[r2SCAN+rVV10] Sb3Se4(001) surface (space group C2/m), terminated by Se over Sb: WF = 4.67 eV